Simulation summary

When V6CrAl (space group Amm2) is calculated with r²SCAN, the E$_{f}$ is -0.06 eV atom⁻¹.